## CeAu2Cd (space group Fm-3m)
PET-OMat-S (machine-learned potential) results
cell volume (Z = 4): 358.7 Å³

## Cu2SiO4 (space group I-42m)
PBEsol+U results
remark: not the ground state
cell volume: 158.7 Å³
number of atoms in the cell: 14

## Cr12FeRu2 (space group I4/m)
DFT (r2SCAN) results
remark: doubtful
cell volume (Z = 2): 350.8 Å³

## PdGa5 (space group P-62m)
r2SCAN+D3(BJ)-ATM results
cell volume: 98.20 Å³
number of atoms in the cell: 6

## AlB2-type magnesium diboride
PET-MAD-S 1.6 (machine-learned potential) results
cell volume: 28.13 Å³
number of atoms in the cell: 3
volume per atom: 9.376 Å³

## Pd5C3Bi (space group C2)
DFT (r2SCAN) results
cell volume (144 atoms): 2062 Å³

## hexagonal chromium(I) hydride (space group P63/mmc)
OFR2 results
cell volume: 26.12 Å³
number of formula units Z: 2

## CaMg5Ta2O2N6 (space group P4bm)
DFT (r2SCAN) results
cell volume: 340.2 Å³
number of atoms in the cell: 32

## LaGdO3 (space group P2/c)
DFT-PBEsol results
cell volume (Z = 4): 297.6 Å³
volume per atom: 14.88 Å³

## AlB2-type scandium diboride
DFT-PBE results
cell volume: 30.20 Å³
number of atoms in the cell: 3

## HfMo3Se2Te6 (space group P3m1)
rev-vdW-DF2 results
cell volume: 300.9 Å³
number of atoms in the cell: 12

## Eu2MnGe2O7 (space group P-421m)
PBE+U results
cell volume: 379.7 Å³
number of atoms in the cell: 24
volume per atom: 15.82 Å³